Calculated properties

Crystal; Symmetry; Functional; Result
AuTeBr₇; P1̄; r2SCAN+rVV10; calculated least direct gap 1.32 eV
ScAlAs₂; I4̄2d; r2SCANh; "calculated least direct gap 2.32 eV; density 3.62 g/cm³; energy above competing phases 309 meV/atom"
ScAl₃O₆; P1; DFT-PBEsol; calculated least direct gap 4.27 eV
YOBr; P4/nmm; rev-vdW-DF2; calculated least direct gap 4.33 eV
Rb2CdCl2F2; I4/mmm; DFT-HSE06; calculated least direct gap 5.62 eV
CdAlCl₄; P3̄; HSE06+D3; "calculated least direct gap 4.04 eV; density 2.91 g/cm³; energy above competing phases 26 meV/atom"
RbCo₂F₆; P4₂/mmc; r2SCAN+U; calculated least direct gap 2.03 eV
(C₄N₂Cl₄)(Cl₂); P2/m; r2SCAN+D4; calculated least direct gap 2.77 eV
Na₂UO₄; Cmmm; DFT-HSE06; calculated least direct gap 4.01 eV
KBeH3; R3m; DFT-r2SCAN; calculated least direct gap 4.72 eV
AlPaO₄; I4₁/amd; DFT-r2SCAN; calculated least direct gap 3.28 eV
KLiTe; F4̄3m; DFT-HSE06; calculated least direct gap 3.44 eV